We ran DFT-r2SCAN on KB3O5 (space group P21/c) and found that its unit cell volume (108 atoms) is 1300 Å³. We ran MACE-MPA-0 (machine-learned potential) on GeBi2S2Te2 (space group Cm) and found that its unit cell volume (28 atoms) is 873.5 Å³. When AlIn3N4 (space group Amm2) is calculated with PET-MAD-S 1.6 (machine-learned potential), the unit cell volume is 235.4 Å³ and the number of formula units Z is 2. When Pb6GaBi (space group R-3m) is calculated with PET-OMat-S (machine-learned potential), the unit cell volume (hexagonal axes) is 745.7 Å³ and the number of atoms in the cell is 24. We ran r2SCAN+rVV10 on NH4FeS2 (space group C2/c) and found that its unit cell volume (Z = 4) is 408.0 Å³. When NaPt3O6 (space group Cmmm) is calculated with DFT-r2SCAN, the unit cell volume is 231.2 Å³ and the number of formula units Z is 2. We ran r2SCAN+U on K4NpO5 (space group P-1) and found that its unit cell volume is 355.2 Å³ and its number of atoms in the cell is 20. We ran r2SCAN+rVV10 on GeGa2Sb2Se7 (space group P3m1) and found that its unit cell volume (12 atoms) is 287.6 Å³. We ran PET-MAD-S 1.6 (machine-learned potential) on PbZnSSe (space group P3m1) and found that its unit cell volume is 113.1 Å³ and its number of formula units Z is 1. When Sr4TeSe3 (space group I4/mmm) is calculated with DFT-PBEsol, the unit cell volume is 1006 Å³ and the number of formula units Z is 4. When ScInAlN3 (space group P3m1) is calculated with DFT-PBEsol, the unit cell volume (Z = 4) is 256.2 Å³ and the volume per atom is 10.68 Å³. When CuVO3 (space group Cm) is calculated with DFT-r2SCAN, the unit cell volume (10 atoms) is 145.7 Å³ and the volume per atom is 14.57 Å³. When MgInI2Cl (space group P4/mmm) is calculated with TPSSh, the unit cell volume (5 atoms) is 164.9 Å³. When BaZrS3 (space group P63/mmc) is calculated with DFT-PBE, the unit cell volume (10 atoms) is 258.6 Å³. When Pd10ZnAg (space group C2/m) is calculated with SG4, the unit cell volume is 349.7 Å³ and the number of formula units Z is 2. We ran DFT-r2SCAN on ZnCdAs2P2 (space group P1) and found that its unit cell volume (6 atoms) is 131.0 Å³.